Calculated properties

DFT (r2SCAN) predicts that a random substitutional alloy of Nb0.75Mn0.25NiP in Pnma has a mixing energy of 16.1 meV/atom, a solid-solution interaction parameter W of 0.257 eV per shared site, a density of 7.55 g/cc and a relative excess volume V^E/V_Vegard of 0.6 %.

r²SCAN+rVV10 gives a random alloy of ZnSn0.75Si0.25As2 in I-42d a mixing energy of 8.5 meV/atom, a solid-solution interaction parameter W of 0.182 eV per shared site, a density of 5.39 g/cc and a relative excess volume V^E/V_Vegard of 0.0 %.

r²SCAN+rVV10 gives a random substitutional alloy of InGaSe (In fraction 0.375) in R3m a mixing energy of 12.6 meV/atom, a solid-solution interaction parameter W of 0.107 eV per shared site, a density of 5.22 g/cc and a relative excess volume V^E/V_Vegard of 0.2 %.

DFT (r2SCAN) gives a random substitutional alloy of Al4C2.25Si0.75 in R-3m (remark: The cell didn't keep the structure that is given, since its atoms moved up to 1.3 Å from their sites, so its values are those of a distorted form) a mixing energy of 146.8 meV/atom, a solid-solution interaction parameter W of 1.827 eV per shared site, a density of 2.75 g/cc and a relative excess volume V^E/V_Vegard of -0.2 %.

DFT (r2SCAN) predicts that a random substitutional alloy of Ca3.5Sr0.5IrO6 in R-3c has a mixing energy of 14.1 meV/atom, a solid-solution interaction parameter W of 0.354 eV per shared site, a net spin magnetization of 0.09 μB/atom, a density of 5.49 g/cc and a relative excess volume V^E/V_Vegard of 0.1 %.

DFT (r2SCAN) gives a random substitutional alloy of Sr(Rh0.25Ir0.75)2 in Fd-3m a mixing energy of -7.1 meV/atom, a solid-solution interaction parameter W of -0.057 eV per shared site, a net spin magnetization of 0.00 μB/atom, a density of 12.4 g/cc and a relative excess volume V^E/V_Vegard of 0.3 %.

DFT (r2SCAN) predicts that a random substitutional alloy of RuSi0.233Hf0.767 in Pm-3m has a mixing energy of 17.5 meV/atom, a solid-solution interaction parameter W of 0.196 eV per shared site, a density of 12.82 g/cc and a relative excess volume V^E/V_Vegard of 0.7 %.

DFT (r2SCAN) gives a random alloy of Bi2O1.875S1.125 in P21/c (remark: The cell didn't keep the structure that is given, since its atoms moved up to 2.2 Å from their sites, so its values are those of a distorted form) a mixing energy of 61.6 meV/atom, a solid-solution interaction parameter W of 0.438 eV per shared site, a density of 7.47 g/cc and a relative excess volume V^E/V_Vegard of 6.2 %.

r²SCAN+rVV10 gives a random substitutional alloy of PdSSe in Pbca a mixing energy of 11.6 meV/atom, a solid-solution interaction parameter W of 0.070 eV per shared site, a density of 5.85 g/cc and a relative excess volume V^E/V_Vegard of 0.6 %.

r²SCAN+rVV10 gives a random substitutional alloy of (Bi0.6335Sb0.3665)2Te3 in R-3m a mixing energy of 1.3 meV/atom, a solid-solution interaction parameter W of 0.014 eV per shared site, a density of 7.14 g/cc and a relative excess volume V^E/V_Vegard of 0.0 %.

r²SCAN+rVV10 predicts that a random alloy of Bi2Te0.733Se2.267 in R-3m has a mixing energy of 11.4 meV/atom, a solid-solution interaction parameter W of 0.103 eV per shared site, a density of 7.49 g/cc and a relative excess volume V^E/V_Vegard of 0.5 %.

DFT (r2SCAN) predicts that a random alloy of Cu2Cd0.667Mg0.333SiSe4 in Pmn21 has a mixing energy of 0.3 meV/atom, a solid-solution interaction parameter W of 0.010 eV per shared site, a density of 5.17 g/cc and a relative excess volume V^E/V_Vegard of 0.0 %.